We ran r²SCAN+rVV10 with HSE06 band edges on 1L-ZrS2/1L-PtSe2 and found that its Ec(ZrS2) - Ec(PtSe2) is -0.821 eV.
When Ba4PI4Br (C2/m) ((100) plane strained biaxially by +1.6%, remaining dimensions unchanged) is calculated with r2SCAN, the lowest ω_opt(Γ) (< 0 if imaginary) is 18.99 1/cm, the direction-averaged optical dielectric constant is 3.682 and the isotropically averaged refractive index n(λ → ∞) is 1.919.
We ran PBEsol+DMFT on B2 TiRu and found that its maximum long-time d-shell magnetic moment in the paramagnetic phase is 0.050 Bohr magnetons, its largest instantaneous d-shell magnetic moment is 1.556 Bohr magnetons and its mass enhancement m*/m is 1.115.
When TiCrMnIr (F-43m) is calculated with r2SCAN, the modulus of rigidity is 101 GPa, the Young's modulus is 253 GPa, the Poisson ratio is 0.25, the ρ is 10.1 g/cm^3, the bulk modulus (K) is 167 GPa and the universal anisotropy is 0.28.
We ran r²SCAN+rVV10 on ZnBeTe2 (Cm) (at 300 K) and found that its 50% quantile of the κL-weighted phonon frequency distribution for a 100 nm grain size is 64 1/cm and its 90% quantile of the κL-weighted phonon frequency distribution for a 100 nm grain size is 115 1/cm.
When a tetragonal CuAl2(110)/cubic RbH(100) junction is calculated with r²SCAN+rVV10, the minimum interfacial distance is 1.73 Å and the interface dipole potential is 3.68 eV.
We ran r2SCAN on Sc2AlGe2 (P4/mbm) and found that its Sc 3d partial density of states at the Fermi level per eV per Sc atom is 0.57, its Al 3p partial density of states at the Fermi level per eV per Al atom is 0.091, its Ge 4s partial density of states at the Fermi level per eV per Ge atom is 0.016 and its Ge 4p partial density of states at the Fermi level per eV per Ge atom is 0.18.
When Sn3Se4 (C2/m) is calculated with PET-OMAD-S (machine-learned potential), the mean atomic volume is 27 A^3/atom.